Simulation summary

Q: What does GGA-PBEsol give for a Ta_Ru⁰ center (next to 2 Ta and 6 Ti) in Ti-Ta-Ru compound Ti5TaRu6 (No. 71) (24-atom cell, from the pure elements)?
A: The E_f is 1.40 eV.

Task: estimate the r²SCAN result for the Ba-Ni-Ga compound BaNi4Ga6 (No. 187).
Answer: electron occupation of the 5p subshell per barium atom 5.9, occupied Ba 5p band center relative to the Fermi level -13.01 eV, electron occupation of the 3d subshell per nickel atom 8.9, occupied Ni 3d band center relative to the Fermi level -1.87 eV, electron occupation of the 4s subshell per gallium atom 1.2 and occupied Ga 4s band center relative to the Fermi level -6.31 eV

Q: What does DD-RSH-CAM give for a N_i center in bixbyite In2O3 (No. 206) (remark: further charges may be stable)?
A: The triple donor level (2+/3+) above E_v is 1.78 eV, the triple donor level (2+/3+) below E_c is 1.91 eV, the double donor level (+/2+) above E_v is 2.67 eV, the double donor level (+/2+) below E_c is 1.02 eV, the donor level (0/+) above E_v is 3.14 eV and the donor ionization energy (0/+) is 0.56 eV.

Task: estimate the r2SCAN+rVV10 result for Pmc21 InGaN2(010) [wurtzite (10-10)] on R-3m Ba3P2O8(0001).
Answer: separation work 0.74 J/m², closest atomic contact across the interface 2.33 angstrom and potential step due to the interface dipole 2.27 eV